Simulation summary

## Mn2O6Sc [No. 162]
r2SCAN+U results
Vzz(Mn): 0.87 ×10²¹ V/m²
quadrupole asymmetry parameter for manganese: 0.00
magnitude of the Mn quadrupole coupling constant: 6.91 MHz
highest ν_NQR(Mn): 2.07 MHz
Vzz(Sc): -0.98 ×10²¹ V/m²
quadrupole asymmetry parameter for scandium: 0.00

## C18H4CuF10N2O4 [No. 2]
r2SCAN+rVV10 results
Vzz(Cu): -11.0 ×10²¹ V/m²
quadrupole asymmetry parameter for copper: 0.20
magnitude of the Cu quadrupole coupling constant: 58.6 MHz
highest ν_NQR(Cu): 29.5 MHz

## Ag2O2Pd [No. 71]
r2SCAN results
Vzz(Ag): -10.0 ×10²¹ V/m²
quadrupole asymmetry parameter for silver: 0.37
Vzz(O): -2.50 ×10²¹ V/m²
quadrupole asymmetry parameter for oxygen: 0.57
magnitude of the O quadrupole coupling constant: 1.55 MHz
highest ν_NQR(O): 0.440 MHz

## AsEuHO4 [No. 13]
r2SCAN results
Vzz(Eu): 8.88 ×10²¹ V/m²
quadrupole asymmetry parameter for europium: 0.54
magnitude of the Eu quadrupole coupling constant: 194 MHz
highest ν_NQR(Eu): 55.3 MHz
Vzz(H): 0.43 ×10²¹ V/m²
quadrupole asymmetry parameter for hydrogen: 0.99

## CaCoPdSi2 [No. 119]
r2SCAN results
Vzz(Ca): -0.86 ×10²¹ V/m²
quadrupole asymmetry parameter for calcium: 0.03
magnitude of the Ca quadrupole coupling constant: 0.846 MHz
highest ν_NQR(Ca): 0.181 MHz
Vzz(Co): -1.52 ×10²¹ V/m²
quadrupole asymmetry parameter for cobalt: 0.01

## Be2MgN2 [No. 164]
r2SCAN results
Vzz(Mg): -0.62 ×10²¹ V/m²
quadrupole asymmetry parameter for magnesium: 0.00
magnitude of the Mg quadrupole coupling constant: 3.00 MHz
highest ν_NQR(Mg): 0.901 MHz
Vzz(Be): 0.135 ×10²¹ V/m²
quadrupole asymmetry parameter for beryllium: 0.00

## Ag2AlPd2Sr [No. 65]
r2SCAN results
Vzz(Sr): 3.19 ×10²¹ V/m²
quadrupole asymmetry parameter for strontium: 0.42
magnitude of the Sr quadrupole coupling constant: 23.5 MHz
highest ν_NQR(Sr): 3.86 MHz
Vzz(Pd): 8.12 ×10²¹ V/m²
quadrupole asymmetry parameter for palladium: 0.74

## Ba2CaCr2F14 [P2/c]
r2SCAN+U results
Vzz(Ba): -10.9 ×10²¹ V/m²
quadrupole asymmetry parameter for barium: 0.45
magnitude of the Ba quadrupole coupling constant: 62.1 MHz
highest ν_NQR(Ba): 32.1 MHz
Vzz(Ca): 4.70 ×10²¹ V/m²
quadrupole asymmetry parameter for calcium: 0.72